Formula & Space group & System & Functional & Remark & Result \\
\hline
rhombohedral Sc4Pd2ZnGa & R-3m & - & r2SCAN meta-GGA & - & formation energy -0.7 eV/atom \\
orthorhombic Ho6Ni2Ga & Immm & - & r2SCAN meta-GGA & - & formation energy -0.4 eV/atom \\
orthorhombic Mn4Pt2CuAg & C222 & +1% biaxial strain in the (001) plane & DFT (PBEsol) & - & density of states within about 0.2 eV of the Fermi level 0.423 states/eV per atom; spin polarisation near the Fermi level -1.24 %; largest spin moment on one atom 3.505 μB; energy relative to the unstrained cell 2.769 meV/atom; mean in-plane stress, positive in tension 3.214 GPa \\
orthorhombic Pb5ZrTi4O15 (PZT 20/80) & Cmm2 & substitutional Al on the Ti site (Al_Ti), site 4e at 0 0.1 0.45 & r2SCAN with HSE06 band edges & - & transition level above valence band (+1/0) 0.13 eV; transition level below conduction band (+1/0) 3.07 eV; transition level above valence band (0/-1) 0.19 eV; transition level below conduction band (0/-1) 3.01 eV \\
orthorhombic Hf3ZrGe2 & Fmm2 & - & r2SCAN meta-GGA & - & plasma frequency 3.63 eV; rms Fermi velocity 4.81 ×10⁵ m/s; resistivity times mean free path 19.6 ×10⁻¹⁶ Ω m²; lowest plasma frequency 2.81 eV; highest plasma frequency 4.85 eV; resistivity times mean free path along best axis 11.5 ×10⁻¹⁶ Ω m² \\
monoclinic Ni3Ge2 & P2/c & substitutional As on the Ge site (As_Ge) (6-fold site), 1 in 12 & MS-PBEl & doubtful: it includes the strain energy of another functional's geometry & substitution energy 0.3 eV \\
Fe2RhO6 & P42/mnm & - & r2SCAN+U & - & shear modulus 88.3 GPa; Young's modulus 231 GPa; Poisson ratio 0.31; density 5.64 g/cm³; hydrostatic bulk modulus 200 GPa; universal anisotropy index 1.6 \\
CdHgS2 & Pna21 & +0.75% biaxial strain in the (001) plane & r2SCAN meta-GGA & - & calculated smallest direct gap 0.723 eV \\
trigonal FeScGaIrO6 & P31m & - & r2SCAN meta-GGA & - & magnetisation with spins free to turn 0.00 T; net moment per magnetic atom with spins free to turn 0.00 μB \\
K2AgVCl6 & P-3m1 & - & SevenNet-0 (machine-learned potential) & - & formation energy -1.5 eV/atom \\
Cr(Se2O5)(HSeO3) & P21/c & - & r2SCAN+U & - & electrons per atom (filled shells, Cr 3d) 4.0; band centre from the valence band top (filled shells, Cr 3d) -1.91 eV; electrons per atom (filled shells, H 1s) 0.3; band centre from the valence band top (filled shells, H 1s) -7.13 eV; electrons per atom (filled shells, Se 4p) 2.1; band centre from the valence band top (filled shells, Se 4p) -5.22 eV \\
Y2SnF8 & C2/m & - & r2SCAN meta-GGA & - & shear modulus 37.1 GPa; Young's modulus 96.0 GPa; Poisson ratio 0.29; density 5.20 g/cm³; hydrostatic bulk modulus 64.8 GPa; universal anisotropy index 2.1 \\